{"formula": "titanium gallium oxide (Ti₆Ga₂O)", "sg": "Fm-3m, cubic", "xc": "PET-OMAD-S (machine-learned potential)", "longitudinal speed of sound in a polycrystal [km/s]": 5.926, "transverse speed of sound in a polycrystal [km/s]": 3.018, "elastic Debye temperature [K]": 414.1}
{"formula": "copper cadmium aluminum telluride (CuCdAlTe₃)", "sg": "Cm, monoclinic", "xc": "r2SCAN+rVV10 and r2SCAN", "electron Frohlich coupling": 0.214, "electron polaron binding [meV]": 5.2, "electron polaron mass [m_e]": 0.13, "hole Frohlich coupling": 0.411, "hole polaron binding [meV]": 10, "hole polaron mass [m_e]": 0.38}
{"formula": "Cr-Co-Pt compound CrCo₂Pt₃", "sg": "Cmmm, orthorhombic", "xc": "DFT (r2SCAN)", "sizes of spin moments (with spin-orbit coupling, Co) [μB]": 2.17, "sizes of spin moments (with spin-orbit coupling, Pt) [μB]": 0.22, "net spin moment (with spin-orbit coupling) [μB per formula unit]": 4.65}
{"formula": "SnSe(010) [Cmcm] deposited on MoSe₂(0001)", "xc": "r2SCAN+rVV10 with HSE06 band edges", "valence offset (film less substrate) [eV]": 0.812, "conduction offset (film less substrate) [eV]": -0.0998}